DFT results

With r2SCAN, we obtain for ZnCu2O4 (space group Fd-3m) a magnetic moment per formula unit of 4.00 μB.

Calculations on AlNaTe2 (space group Pna21) with HSEsol yield a magnetic moment per formula unit of 0.00 μB.

Calculations on MoB2S4 (space group P3) with r2SCAN+rVV10 yield a magnetic moment per formula unit of 0.00 μB.

Calculations on LiRhO2 (space group Fd-3m) with r2SCAN+rVV10 yield a magnetic moment per formula unit of 0.00 μB.

With PBE, we obtain for CoPtNiAl (space group Pmmm) (remark: another spin order may be lower) a magnetic moment per formula unit of 1.70 μB.

With r2SCAN, we obtain for CuNi3P8 (space group P-1) a magnetic moment per formula unit of 0.00 μB.

Calculations on Ir2Ba2O7 (space group Imm2) with r2SCAN (remark: the magnetic order is undecided) yield a magnetic moment per formula unit of 0.00 μB.

With r2SCAN, we obtain for ScGd2Ge2 (space group P4/mbm) (remark: the magnetic order is undecided) a magnetic moment per formula unit of 7.82 μB.